{"compound": "AgAuF4 (silver tetrafluoroaurate)", "space_group": "I4/mcm", "system": "Au_Ag center, in the growth limit that most favours this defect", "method": "r2SCAN with HSE06 band edges", "remark": "further charges may be stable", "formation energy with Fermi level in mid gap [eV]": 0.47}
{"compound": "Sr6CaZr(BO3)6", "space_group": "R-3", "system": "Al_Zr center, in the growth limit that most favours this defect", "method": "r2SCAN with HSE06 band edges", "remark": "further charges may be stable", "formation energy with Fermi level in mid gap [eV]": -1.00}